Compound; Symmetry; Theory; Result
GeGaSbSe; P3m1; HSE06+D3(BJ); "volume of the unit cell (Z = 1) 103.4 Å³; volume per atom 25.85 Å³"
BaGa2O4; P63; r2SCANh; "volume of the unit cell 874.2 Å³; number of formula units Z 8"
LuScTa2O8; P2; rSCAN; "volume of the unit cell 145.0 Å³; number of atoms in the cell 12; volume per atom 12.08 Å³"
Ru3Co2Ni; P4/mmm; SevenNet-l3i5 (machine-learned potential); "volume of the unit cell 72.44 Å³; number of formula units Z 1"
BV2; P-3m1; r2SCAN meta-GGA; volume of the unit cell (Z = 1) 33.94 Å³
YAgSe2; C2/m; DFT-LDA; volume of the unit cell (16 atoms) 383.8 Å³
Mg2HgZnS4; I-42m; r2SCAN meta-GGA; "volume of the unit cell 361.2 Å³; number of formula units Z 2"
WMo2; P-3m1; GGA-PBE; volume of the unit cell (3 atoms) 47.78 Å³
Mg3NiO4; Pm-3m; r2SCAN+U+rVV10; "volume of the unit cell 73.60 Å³; number of atoms in the cell 8; volume per atom 9.200 Å³"
AlN; P-6m2; rVV10; "volume of the unit cell 51.47 Å³; number of formula units Z 2; volume per atom 12.87 Å³"
GeAsS; P3m1; r2SCAN+D4; volume of the unit cell (6 atoms) 134.3 Å³
ordered Si0.5Ge0.5; P63/mmc; r2SCAN meta-GGA; "volume of the unit cell (4 atoms) 71.09 Å³; volume per atom 17.77 Å³"